Simulation summary

According to r2SCAN+rVV10, orthorhombic N3 Sc2 Zr1 in Immm, no. 71 has a density of states within about 0.2 eV of the Fermi energy of 0.182 states/eV per atom.
At the rev-vdW-DF2 level, monoclinic Se3 Sn1 Te1 V1 in Cm, no. 8 (on the lattice of VPtSe3Te) shows a density of states within about 0.2 eV of the Fermi energy of 0.721 states/eV per atom, a DOS spin polarization near EF of 46.46 % and a largest local magnetic moment (spin contribution) of 1.194 μ_B.